Computed values

Sr2TiMoS6 (space group #87) by DFT-LDA → total spin moment 0.00 μB per formula unit
BaZnH4 (space group #11) by r2SCAN meta-GGA → total spin moment 0.00 μB per formula unit